rhombohedral Sc2CuZn16 in #160 by r²SCAN → bare conduction-electron plasma energy Ep 3.99 eV, lowest plasmon frequency 12.75 eV, percentage of solar radiation absorbed by an opaque slab 36 %, light transmittance τv of a 10 nm layer 19 %, spectral width of the indefinite-permittivity range 0.00 eV, mean imaginary part of the interband dielectric function from 800 to 2500 nm 48
BaPtBr5 in C2/c by r²SCAN+rVV10 → bare conduction-electron plasma energy Ep 2.51 eV, lowest of the three principal unscreened plasma energies 0.07 eV, lowest plasmon frequency 2.32 eV, width of the transparent region above the plasmon frequency 0.35 eV, percentage of solar radiation absorbed by an opaque slab 66 %, light transmittance τv of a 10 nm layer 84 %